Computed values

At the r²SCAN level, a randomly mixed alloy of Sc$_{x}$Ti$_{1-x}$N (x = 0.233) (space group Fm-3m) shows an enthalpy of mixing of 11.7 meV atom⁻¹, a regular-solution interaction parameter of 0.131 eV per shared site, a volumetric mass density of 5.15 g/cm³ and an excess volume relative to Vegard's law of -0.4 %.
According to r2SCAN+rVV10, a randomly mixed alloy of Sn$_{x}$Ba$_{1-x}$Te (x = 0.486) (space group Fm-3m) has an enthalpy of mixing of 59.3 meV atom⁻¹, a regular-solution interaction parameter of 0.475 eV per shared site, a volumetric mass density of 5.56 g/cm³ and an excess volume relative to Vegard's law of 2.5 %.
At the r²SCAN level, a random alloy of Zn0.25Mg0.75TiO3 (space group R-3) shows an enthalpy of mixing of -0.7 meV atom⁻¹, a regular-solution interaction parameter of -0.020 eV per shared site, a volumetric mass density of 4.23 g/cm³ and an excess volume relative to Vegard's law of 0.0 %.
At the r²SCAN level, a random alloy of TiNi0.75Cu0.25Si (space group Pnma) shows an enthalpy of mixing of 6.9 meV atom⁻¹, a regular-solution interaction parameter of 0.111 eV per shared site, a volumetric mass density of 5.73 g/cm³ and an excess volume relative to Vegard's law of 0.0 %.
According to r2SCAN+rVV10, a randomly mixed alloy of Sb$_{2}$S$_{2.25}$Se$_{0.75}$ (space group Pnma) has an enthalpy of mixing of 4.5 meV atom⁻¹, a regular-solution interaction parameter of 0.040 eV per shared site, a volumetric mass density of 4.87 g/cm³ and an excess volume relative to Vegard's law of 0.4 %.
According to r2SCAN+U, a randomly mixed alloy of CaV$_{x}$Zr$_{1-x}$O$_{3}$ (x = 0.25) (space group Pnma) has an enthalpy of mixing of 19.3 meV atom⁻¹, a regular-solution interaction parameter of 0.516 eV per shared site, a net spin magnetic moment per atom of 0.00 μ_B/atom, a volumetric mass density of 4.53 g/cm³ and an excess volume relative to Vegard's law of 0.6 %.
According to r²SCAN, a random alloy of Ba0.631Sr0.369O (space group Fm-3m) has an enthalpy of mixing of 23.0 meV atom⁻¹, a regular-solution interaction parameter of 0.197 eV per shared site, a volumetric mass density of 5.67 g/cm³ and an excess volume relative to Vegard's law of 0.4 %.
According to r2SCAN+U, a randomly mixed alloy of LuNi$_{x}$Rh$_{1-x}$O$_{3}$ (x = 0.75) (space group Pnma) has an enthalpy of mixing of -9.0 meV atom⁻¹, a regular-solution interaction parameter of -0.240 eV per shared site, a net spin magnetic moment per atom of 0.15 μ_B/atom, a volumetric mass density of 9.16 g/cm³ and an excess volume relative to Vegard's law of 1.3 %.
According to r2SCAN+U, a random alloy of Ni0.25Zn0.75CO3 (space group R-3c) has an enthalpy of mixing of 0.5 meV atom⁻¹, a regular-solution interaction parameter of 0.015 eV per shared site, a net spin magnetic moment per atom of 0.00 μ_B/atom, a volumetric mass density of 4.44 g/cm³ and an excess volume relative to Vegard's law of 0.0 %.
According to r²SCAN, a randomly mixed alloy of Ca$_{3}$GeO$_{0.5}$N$_{0.5}$ (space group Pm-3m) has an enthalpy of mixing of -15.2 meV atom⁻¹, a regular-solution interaction parameter of -0.304 eV per shared site, a net spin magnetic moment per atom of 0.00 μ_B/atom, a volumetric mass density of 3.23 g/cm³ and an excess volume relative to Vegard's law of -0.1 %.
At the r²SCAN level, a randomly mixed alloy of ZrV$_{x}$Mn$_{1-x}$P (x = 0.5) (space group Pnma) shows an enthalpy of mixing of 23.3 meV atom⁻¹, a regular-solution interaction parameter of 0.279 eV per shared site, a net spin magnetic moment per atom of 0.40 μ_B/atom, a volumetric mass density of 6.37 g/cm³ and an excess volume relative to Vegard's law of 1.2 %.
According to r2SCAN+rVV10, a randomly mixed alloy of Pb$_{x}$Sn$_{1-x}$S (x = 0.745) (space group Fm-3m) has an enthalpy of mixing of 2.8 meV atom⁻¹, a regular-solution interaction parameter of 0.029 eV per shared site, a volumetric mass density of 6.96 g/cm³ and an excess volume relative to Vegard's law of 0.8 %.
At the r²SCAN level, a random alloy of Al0.25Zr0.75B2 (space group P6/mmm) shows an enthalpy of mixing of 49.3 meV atom⁻¹, a regular-solution interaction parameter of 0.788 eV per shared site, a volumetric mass density of 5.41 g/cm³ and an excess volume relative to Vegard's law of 1.1 %.
According to r²SCAN, a random alloy of Nb3Te0.75Ga0.25 (space group Pm-3n) has an enthalpy of mixing of -33.6 meV atom⁻¹, a regular-solution interaction parameter of -0.716 eV per shared site, a volumetric mass density of 9.03 g/cm³ and an excess volume relative to Vegard's law of 0.0 %.
According to r2SCAN+rVV10, a random alloy of AlSb0.109As0.891 (space group F-43m) has an enthalpy of mixing of 11.7 meV atom⁻¹, a regular-solution interaction parameter of 0.241 eV per shared site, a volumetric mass density of 3.80 g/cm³ and an excess volume relative to Vegard's law of -0.1 %.
At the r2SCAN+U level, a randomly mixed alloy of CaV$_{x}$Ti$_{1-x}$O$_{3}$ (x = 0.5) (space group Pnma) shows an enthalpy of mixing of 2.8 meV atom⁻¹, a regular-solution interaction parameter of 0.056 eV per shared site, a net spin magnetic moment per atom of 0.00 μ_B/atom, a volumetric mass density of 4.16 g/cm³ and an excess volume relative to Vegard's law of 0.2 %.
At the r²SCAN level, a randomly mixed alloy of Be$_{x}$Ag$_{1-x}$Se (x = 0.967) (space group F-43m) shows an enthalpy of mixing of 17.4 meV atom⁻¹, a regular-solution interaction parameter of 1.080 eV per shared site, a volumetric mass density of 4.34 g/cm³ and an excess volume relative to Vegard's law of 0.0 %.
According to r²SCAN, a random alloy of Cr0.75Nb2.25B4 (space group Immm) has an enthalpy of mixing of 47.8 meV atom⁻¹, a regular-solution interaction parameter of 0.594 eV per shared site, a volumetric mass density of 6.90 g/cm³ and an excess volume relative to Vegard's law of 1.6 %.
At the r²SCAN level, a randomly mixed alloy of (La$_{x}$Gd$_{1-x}$)$_{2}$O$_{3}$ (x = 0.25) (space group P-3m1) shows an enthalpy of mixing of 10.2 meV atom⁻¹, a regular-solution interaction parameter of 0.136 eV per shared site, a volumetric mass density of 7.95 g/cm³ and an excess volume relative to Vegard's law of 0.1 %.
At the r²SCAN level, a randomly mixed alloy of YPd$_{x}$Ni$_{1-x}$Al (x = 0.762) (space group P-62m) shows an enthalpy of mixing of -0.1 meV atom⁻¹, a regular-solution interaction parameter of -0.002 eV per shared site, a volumetric mass density of 6.00 g/cm³ and an excess volume relative to Vegard's law of 0.2 %.
According to r²SCAN, a randomly mixed alloy of Sc$_{5}$Si$_{1.5}$Ga$_{1.5}$ (space group P6$_{3}$/mcm) has an enthalpy of mixing of -5.9 meV atom⁻¹, a regular-solution interaction parameter of -0.063 eV per shared site, a volumetric mass density of 3.80 g/cm³ and an excess volume relative to Vegard's law of -0.1 %.
At the r²SCAN level, a randomly mixed alloy of Zr$_{x}$Y$_{1-x}$Si (x = 0.5) (space group Cmcm) shows an enthalpy of mixing of 52.3 meV atom⁻¹, a regular-solution interaction parameter of 0.418 eV per shared site, a volumetric mass density of 5.02 g/cm³ and an excess volume relative to Vegard's law of -0.4 %.
According to r2SCAN+rVV10, a randomly mixed alloy of (V$_{x}$Ru$_{1-x}$)$_{2}$O$_{5}$ (x = 0.625) (space group Pmmn) has an enthalpy of mixing of 43.7 meV atom⁻¹, a regular-solution interaction parameter of 0.653 eV per shared site, a volumetric mass density of 4.33 g/cm³ and an excess volume relative to Vegard's law of -3.4 %.
According to r2SCAN+U, a randomly mixed alloy of ZnVAlO$_{4}$ (space group I4$_{1}$/amd) has an enthalpy of mixing of 15.0 meV atom⁻¹, a regular-solution interaction parameter of 0.210 eV per shared site, a net spin magnetic moment per atom of 0.00 μ_B/atom, a volumetric mass density of 4.90 g/cm³ and an excess volume relative to Vegard's law of 0.3 %.
At the r2SCAN+U level, a randomly mixed alloy of Ca$_{x}$Sr$_{1-x}$Ni$_{4}$O$_{8}$ (x = 0.5) (space group R-3m) shows an enthalpy of mixing of 2.5 meV atom⁻¹, a regular-solution interaction parameter of 0.130 eV per shared site, a net spin magnetic moment per atom of 0.00 μ_B/atom, a volumetric mass density of 4.41 g/cm³ and an excess volume relative to Vegard's law of 0.0 %.